First-principles data

Task: estimate the r2SCAN meta-GGA result for tetragonal AuRu₂Pa in #123.
Answer: energy above the hull (EAH) 0.0 meV/atom, cohesive energy of the solid 6.06 eV per atom, electronic density of states at the Fermi level N(E_F) 0.73 per eV per atom, bare Sommerfeld coefficient 6.92 mJ/(mol K²), crystallographic density D_x 15.27 g/cm³ and heat of formation with spin-orbit effects included -0.504 eV per atom

Q: What does r2SCAN meta-GGA give for Ta2Nb4Ga3C3 in C2/c?
A: The energy above the hull (EAH) is 4 meV/atom, the cohesive energy of the solid is 6.68 eV per atom, the electronic density of states at the Fermi level N(E_F) is 0.41 per eV per atom, the bare Sommerfeld coefficient is 11.6 mJ/(mol K²), the crystallographic density D_x is 9.43 g/cm³ and the heat of formation with spin-orbit effects included is -0.600 eV per atom.

Task: estimate the r2SCAN meta-GGA result for tetragonal Al₂Au₃Mg in #123.
Answer: energy above the hull (EAH) 96 meV/atom, cohesive energy of the solid 3.59 eV per atom, electronic density of states at the Fermi level N(E_F) 0.27 per eV per atom, bare Sommerfeld coefficient 3.84 mJ/(mol K²), crystallographic density D_x 11.18 g/cm³ and heat of formation with spin-orbit effects included -0.416 eV per atom

Task: estimate the r2SCAN meta-GGA result for monoclinic Nb₄C₃N in #13.
Answer: energy above the hull (EAH) 28 meV/atom, cohesive energy of the solid 7.46 eV per atom, electronic density of states at the Fermi level N(E_F) 0.28 per eV per atom, bare Sommerfeld coefficient 5.20 mJ/(mol K²) and crystallographic density D_x 7.83 g/cm³

Q: What does r2SCAN meta-GGA give for cubic AuCo₆Y₁₂ in #204?
A: The energy above the hull (EAH) is 52 meV/atom, the cohesive energy of the solid is 4.41 eV per atom, the electronic density of states at the Fermi level N(E_F) is 0.84 per eV per atom, the bare Sommerfeld coefficient is 37.4 mJ/(mol K²), the crystallographic density D_x is 5.96 g/cm³ and the heat of formation with spin-orbit effects included is -0.138 eV per atom.

Q: What does r2SCAN meta-GGA give for monoclinic Fe₅C₂ in #15?
A: The energy above the hull (EAH) is 173 meV/atom, the cohesive energy of the solid is 5.33 eV per atom, the electronic density of states at the Fermi level N(E_F) is 0.46 per eV per atom, the bare Sommerfeld coefficient is 7.56 mJ/(mol K²) and the crystallographic density D_x is 7.66 g/cm³.

Q: What does r2SCAN meta-GGA give for NbV2Mn3 in P4/mmm?
A: The energy above the hull (EAH) is 14 meV/atom, the cohesive energy of the solid is 4.39 eV per atom, the electronic density of states at the Fermi level N(E_F) is 0.45 per eV per atom, the bare Sommerfeld coefficient is 6.36 mJ/(mol K²) and the crystallographic density D_x is 7.05 g/cm³.

Task: estimate the r2SCAN meta-GGA result for monoclinic Zn₁₂AgMg₁₆ in #8.
Answer: energy above the hull (EAH) 38 meV/atom, cohesive energy of the solid 1.74 eV per atom, electronic density of states at the Fermi level N(E_F) 0.32 per eV per atom, bare Sommerfeld coefficient 22.0 mJ/(mol K²) and crystallographic density D_x 4.08 g/cm³

Q: What does r²SCAN+rVV10 give for tetragonal AgGe₄Te₅ in #139?
A: The energy above the hull (EAH) is 40 meV/atom, the cohesive energy of the solid is 3.22 eV per atom, the electronic density of states at the Fermi level N(E_F) is 0.31 per eV per atom, the bare Sommerfeld coefficient is 7.2 mJ/(mol K²), the crystallographic density D_x is 6.73 g/cm³ and the heat of formation with spin-orbit effects included is -0.021 eV per atom.

Task: estimate the r2SCAN meta-GGA result for tetragonal Al₂Cu₂Y in #139.
Answer: energy above the hull (EAH) 24 meV/atom, cohesive energy of the solid 4.28 eV per atom, electronic density of states at the Fermi level N(E_F) 0.45 per eV per atom, bare Sommerfeld coefficient 5.30 mJ/(mol K²) and crystallographic density D_x 5.25 g/cm³

Task: estimate the r2SCAN meta-GGA result for WNi6Ag in P4/mmm.
Answer: energy above the hull (EAH) 104 meV/atom, cohesive energy of the solid 4.78 eV per atom, electronic density of states at the Fermi level N(E_F) 0.46 per eV per atom, bare Sommerfeld coefficient 8.64 mJ/(mol K²), crystallographic density D_x 11.31 g/cm³ and heat of formation with spin-orbit effects included 0.067 eV per atom

Q: What does r2SCAN meta-GGA give for hexagonal Al₃CoY₃Ge₂ in #189?
A: The energy above the hull (EAH) is 0.0 meV/atom, the cohesive energy of the solid is 4.73 eV per atom, the electronic density of states at the Fermi level N(E_F) is 0.27 per eV per atom, the bare Sommerfeld coefficient is 5.67 mJ/(mol K²) and the crystallographic density D_x is 5.32 g/cm³.